Crystal; Space group; Functional; Remark; Result
KSr3PtO6; R-3c; r2SCAN; -; magnetic moment per formula unit 1.00 μB
orthorhombic SrPdFeGe₂; F222; r2SCAN; another spin order may be lower; total spin moment 3.03 μB per formula unit